Q: What does LDA give for MgNiAs (F4̄3m)?
A: The lowest ω_opt(Γ) (< 0 if imaginary) is 183.1 cm⁻¹.

Q: What does PET-MAD-S 1.6 (machine-learned potential) give for TaSiB₂ (R3̄m) (constrained to the TaSiC₂ lattice)?
A: The lowest ω_opt(Γ) (< 0 if imaginary) is 207.3 cm⁻¹.